{"compound": "Cu3Si2Bi3", "space_group": "P1", "method": "r²SCAN+rVV10", "volume of the unit cell (80 atoms) [Å³]": 1745, "volume per atom [Å³]": 21.81}
{"compound": "Ga3Ge2", "space_group": "R-3m", "method": "DFT-r2SCAN", "unit-cell volume (hexagonal axes, 60 atoms) [Å³]": 1325}
{"compound": "CoCsBr3", "space_group": "P6_3/mmc", "method": "r²SCAN+U", "volume of the conventional unit cell (10 atoms) [Å³]": 320.1}
{"compound": "V2MoB6", "space_group": "P6/mmm", "method": "DFT-r2SCAN", "unit cell volume [Å³]": 72.89, "number of atoms in the cell": 9}
{"compound": "Pd2YSr", "space_group": "R3", "method": "DFT (LDA)", "cell volume (hexagonal axes, 36 atoms) [Å³]": 843.8}
{"compound": "SeO2", "space_group": "P42/mbc", "method": "SevenNet-0+D3(BJ) (machine-learned potential)", "volume of the unit cell [Å³]": 352.6, "number of formula units Z": 8}
{"compound": "PbInNa2", "space_group": "F-43m", "method": "PBEsol+D3(BJ)", "volume of the conventional unit cell [Å³]": 399.0, "number of formula units Z": 4}
{"compound": "Ag2S", "space_group": "Pn-3m", "method": "DFT-PBE", "remark": "doubtful", "cell volume (6 atoms) [Å³]": 161.0, "volume per atom [Å³]": 26.84}
{"compound": "Ti2F3Br3", "space_group": "Amm2", "method": "r²SCAN+D3(BJ)", "conventional cell volume [Å³]": 368.4, "number of atoms in the cell": 16}
{"compound": "TaSi", "space_group": "Immm", "method": "DFT-r2SCAN", "cell volume V [Å³]": 131.0, "number of formula units Z": 4}
{"compound": "Sc2S2Se", "space_group": "Immm", "method": "DFT-r2SCAN", "volume of the unit cell [Å³]": 228.1, "number of atoms in the cell": 10, "volume per atom [Å³]": 22.81}
{"compound": "NbZrO4", "space_group": "R-3m", "method": "SevenNet-l3i5 (machine-learned potential)", "volume of the unit cell (hexagonal axes) [Å³]": 199.1, "number of atoms in the cell": 18}